First-principles data

SrCa2V2O8 (strontium calcium vanadium oxide) in R-3 was studied in DFT (r2SCAN), where its electron–LO-phonon coupling constant α_e equals 8.04, its hole polaron coupling constant (Froehlich alpha) equals 8.03 and its effective LO phonon energy ħω_LO equals 46 meV. Ca2W3O8 (calcium tungsten oxide) in Cm was studied in r2SCAN+U, where its electron–LO-phonon coupling constant α_e equals 4.53, its hole polaron coupling constant (Froehlich alpha) equals 3.12, its polaronic binding energy of a hole equals 221 meV and its effective LO phonon energy ħω_LO equals 69 meV.